{"compound": "tetragonal Ca2RbCsSb2", "space_group": "P4mm, no. 99", "method": "DFT (PBEsol)", "conventional cell volume [Å³]": 244.5, "number of formula units Z": 1}
{"compound": "orthorhombic GeSiO4", "space_group": "Cmmm, no. 65", "method": "rev-vdW-DF2", "conventional cell volume [Å³]": 105.5, "number of formula units Z": 2}
{"compound": "trigonal PbSiCSn", "space_group": "P3m1, no. 156", "method": "MACE-MPA-0 (machine-learned potential)", "conventional cell volume [Å³]": 160.5, "number of formula units Z": 2}
{"compound": "cubic Ag3Pt", "space_group": "Pm-3m, no. 221", "method": "DFT (PBEsol)", "conventional cell volume [Å³]": 64.42, "number of atoms in the cell": 4}
{"compound": "Zn6Ga10Ge9N26", "space_group": "P3", "method": "r2SCAN meta-GGA", "conventional cell volume [Å³]": 587.0, "number of formula units Z": 1}
{"compound": "tetragonal NiIr", "space_group": "P4/mmm, no. 123", "method": "r2SCAN meta-GGA", "conventional cell volume (Z = 1) [Å³]": 24.80}
{"compound": "orthorhombic CuPt5", "space_group": "Cmmm, no. 65", "method": "DFT (PBEsol)", "conventional cell volume (Z = 2) [Å³]": 173.6}
{"compound": "Sr3CrN3", "space_group": "P63/m", "method": "r2SCAN meta-GGA", "conventional cell volume (14 atoms) [Å³]": 274.6, "volume per atom [Å³]": 19.61}
{"compound": "trigonal Mg7CdO8", "space_group": "P3m1, no. 156", "method": "MACE-MPA-0+D3(BJ) (machine-learned potential)", "conventional cell volume [Å³]": 197.2, "number of atoms in the cell": 16}
{"compound": "BIn3Sb2As2", "space_group": "Amm2", "method": "DFT (PBEsol)", "conventional cell volume [Å³]": 431.0, "number of atoms in the cell": 16, "volume per atom [Å³]": 26.94}
{"compound": "NiCo(TeO3)2", "space_group": "P3", "method": "r2SCAN+U", "conventional cell volume [Å³]": 144.3, "number of atoms in the cell": 10, "volume per atom [Å³]": 14.43}
{"compound": "SrRh2Zn", "space_group": "R-3m", "method": "r2SCAN+D3(BJ)-ATM", "conventional cell volume (hexagonal axes) [Å³]": 263.0, "number of formula units Z": 3}
{"compound": "cubic GaCoFe2", "space_group": "F-43m, no. 216", "method": "revPBE", "conventional cell volume (Z = 4) [Å³]": 192.8}
{"compound": "orthorhombic IrNiMg4La2", "space_group": "Amm2, no. 38", "method": "r2SCAN meta-GGA", "conventional cell volume [Å³]": 361.9, "number of atoms in the cell": 16, "volume per atom [Å³]": 22.62}
{"compound": "rhombohedral MnV4", "space_group": "R-3m, no. 166", "method": "r2SCAN meta-GGA", "conventional cell volume (hexagonal axes) [Å³]": 188.3, "number of formula units Z": 3}
{"compound": "monoclinic ScTb2Na3Te6", "space_group": "C2/m, no. 12", "method": "r2SCAN+rVV10", "conventional cell volume (Z = 2) [Å³]": 726.5}